DFT results

RuNbO4 (space group Cmmm); MACE-MPA-0 (machine-learned potential); volume of the unit cell (Z = 2): 140.0 Å³; volume per atom: 11.67 Å³
CaMn2PAs (space group P3m1, no. 156); PBE; cell volume V: 98.94 Å³; number of formula units Z: 1; volume per atom: 19.79 Å³
Ba2ReO3N (space group Cmcm); r2SCAN; unit cell volume: 430.4 Å³; number of formula units Z: 4
ScPd8 (space group C2/m, no. 12); PBEsol; volume of the conventional unit cell: 267.8 Å³; number of atoms in the cell: 18